First-principles data

| Formula | Space group | Theory | DOS at EF [per eV per atom] |
|---|---|---|---|
| V2S | P4/nmm | r2SCAN+rVV10 | 0.57 |
| Hf4GeN2 | No. 63 | r2SCAN | 0.37 |
| Hf2Pd4ZnAl | No. 164 | r2SCAN | 0.58 |
| Pd5BiSe | No. 123 | r2SCAN | 0.58 |
| TiSnSb | No. 70 | r2SCAN | 0.52 |
| Nb5Mo4Cr | No. 123 | r2SCAN | 0.70 |
| Y4GeAs2S | No. 10 | r2SCAN | 0.12 |
| CeAgSb2 | No. 129 | r2SCAN+rVV10 | 0.59 |